First-principles data

| compound | space group | functional | electrons per atom (filled shells, La 5d) | band centre from the Fermi level (filled shells, La 5d) [eV] | electrons per atom (filled shells, La 4f) | band centre from the Fermi level (filled shells, La 4f) [eV] | electrons per atom (filled shells, Ag 4d) | band centre from the Fermi level (filled shells, Ag 4d) [eV] |
|---|---|---|---|---|---|---|---|---|
| La2Ag3InGa4 | P-4m2 | r2SCAN meta-GGA | 2.1 | -2.09 | 0.1 | -1.52 | 9.7 | -5.35 |